{"compound": "ordered Mg0.75Hg0.25S", "space_group": "Pmn2_1", "system": "Vac_S defect, site 4b at 0.24 0.34 0.13", "method": "r2SCAN with HSE06 band edges", "remark": "further charges may be stable", "zero phonon line (electron capture at charge +1) [eV]": 2.05, "relaxation energy (electron capture at charge +1) [eV]": 1.26, "mean phonon energy (electron capture at charge +1) [meV]": 18, "lower bound on the Huang Rhys factor (electron capture at charge +1)": 69.8, "classical barrier to nonradiative capture (electron capture at charge +1) [eV]": 0.12, "emission peak if radiative (electron capture at charge +1) [eV]": 0.79}
{"compound": "trigonal yttrium oxysulfide", "system": "O_i defect", "method": "r2SCAN with HSE06 band edges", "zero phonon line (electron capture at charge +1) [eV]": 3.87, "relaxation energy (electron capture at charge +1) [eV]": 0.84, "mean phonon energy (electron capture at charge +1) [meV]": 41, "lower bound on the Huang Rhys factor (electron capture at charge +1)": 20.7, "classical barrier to nonradiative capture (electron capture at charge +1) [eV]": 2.72, "emission peak if radiative (electron capture at charge +1) [eV]": 3.03}
{"compound": "1T-hafnium disulfide", "system": "W_Hf defect", "method": "DD-RSH-CAM", "zero phonon line (hole capture at charge -1) [eV]": 1.10, "relaxation energy (hole capture at charge -1) [eV]": 0.41, "mean phonon energy (hole capture at charge -1) [meV]": 34, "lower bound on the Huang Rhys factor (hole capture at charge -1)": 12.1, "classical barrier to nonradiative capture (hole capture at charge -1) [eV]": 0.29, "emission peak if radiative (hole capture at charge -1) [eV]": 0.69}
{"compound": "SrGaTaO5", "space_group": "C2/c", "system": "Mg on Ga's site", "method": "r2SCAN with HSE06 band edges", "zero phonon line (electron capture at charge 0) [eV]": 4.08, "relaxation energy (electron capture at charge 0) [eV]": 1.56, "mean phonon energy (electron capture at charge 0) [meV]": 51, "lower bound on the Huang Rhys factor (electron capture at charge 0)": 30.4, "classical barrier to nonradiative capture (electron capture at charge 0) [eV]": 1.02, "emission peak if radiative (electron capture at charge 0) [eV]": 2.52}
{"compound": "MgNa4O6Te", "space_group": "C2", "system": "F_O defect, site 4c at 0.24 0.35 0.71", "method": "r2SCAN with HSE06 band edges", "zero phonon line (hole capture at charge 0) [eV]": 3.32, "relaxation energy (hole capture at charge 0) [eV]": 1.58, "mean phonon energy (hole capture at charge 0) [meV]": 57, "lower bound on the Huang Rhys factor (hole capture at charge 0)": 27.6, "classical barrier to nonradiative capture (hole capture at charge 0) [eV]": 0.48, "emission peak if radiative (hole capture at charge 0) [eV]": 1.74}
{"compound": "BLa3N2O3", "space_group": "Pnma", "system": "Vac_B defect", "method": "r2SCAN with HSE06 band edges", "zero phonon line (hole capture at charge +1) [eV]": 1.13, "classical barrier to nonradiative capture (hole capture at charge +1) [eV]": 0.02}
{"compound": "S3SiTl2", "space_group": "P-1", "system": "P_Si defect", "method": "r2SCAN+rVV10 with HSE06 band edges", "zero phonon line (electron capture at charge 0) [eV]": 1.64, "relaxation energy (electron capture at charge 0) [eV]": 1.21, "mean phonon energy (electron capture at charge 0) [meV]": 18, "lower bound on the Huang Rhys factor (electron capture at charge 0)": 66.6, "classical barrier to nonradiative capture (electron capture at charge 0) [eV]": 0.04}
{"compound": "B2S6Sr3", "space_group": "C2/c", "system": "Si_B defect", "method": "r2SCAN with HSE06 band edges", "zero phonon line (hole capture at charge 0) [eV]": 1.78, "relaxation energy (hole capture at charge 0) [eV]": 1.05, "mean phonon energy (hole capture at charge 0) [meV]": 34, "lower bound on the Huang Rhys factor (hole capture at charge 0)": 31.4, "classical barrier to nonradiative capture (hole capture at charge 0) [eV]": 0.13, "emission peak if radiative (hole capture at charge 0) [eV]": 0.73}
{"compound": "C12H16CaK2N12O16", "space_group": "C2/m", "system": "O vacancy, site 4h at 0 0.39 0.5", "method": "r2SCAN+rVV10 with HSE06 band edges", "remark": "further charges may be stable", "zero phonon line (electron capture at charge +1) [eV]": 4.72, "relaxation energy (electron capture at charge +1) [eV]": 2.72, "mean phonon energy (electron capture at charge +1) [meV]": 111, "lower bound on the Huang Rhys factor (electron capture at charge +1)": 24.6, "classical barrier to nonradiative capture (electron capture at charge +1) [eV]": 0.37, "emission peak if radiative (electron capture at charge +1) [eV]": 2.00}
{"compound": "vanadium pentoxide (V2O5)", "space_group": "Cc", "system": "Si_V defect, site 4a at 0 0.13 0", "method": "r2SCAN with HSE06 band edges", "zero phonon line (electron capture at charge 0) [eV]": 2.24, "relaxation energy (electron capture at charge 0) [eV]": 1.12, "mean phonon energy (electron capture at charge 0) [meV]": 64, "lower bound on the Huang Rhys factor (electron capture at charge 0)": 17.5, "classical barrier to nonradiative capture (electron capture at charge 0) [eV]": 0.28, "emission peak if radiative (electron capture at charge 0) [eV]": 1.12}
{"compound": "P2SbSe6Tl", "space_group": "P2_1", "system": "Vac_Se defect, site 2a at 0.09 0.7 0.23", "method": "r2SCAN+rVV10 with HSE06 band edges", "remark": "further charges may be stable", "zero phonon line (electron capture at charge +1) [eV]": 1.83, "relaxation energy (electron capture at charge +1) [eV]": 0.48, "mean phonon energy (electron capture at charge +1) [meV]": 31, "lower bound on the Huang Rhys factor (electron capture at charge +1)": 15.5, "classical barrier to nonradiative capture (electron capture at charge +1) [eV]": 0.96, "emission peak if radiative (electron capture at charge +1) [eV]": 1.35}
{"compound": "tetragonal zirconia", "system": "Ru_Zr defect", "method": "r2SCAN with HSE06 band edges", "remark": "further charges may be stable", "zero phonon line (hole capture at charge -1) [eV]": 3.17, "relaxation energy (hole capture at charge -1) [eV]": 1.12, "mean phonon energy (hole capture at charge -1) [meV]": 63, "lower bound on the Huang Rhys factor (hole capture at charge -1)": 17.6, "classical barrier to nonradiative capture (hole capture at charge -1) [eV]": 0.94, "emission peak if radiative (hole capture at charge -1) [eV]": 2.05}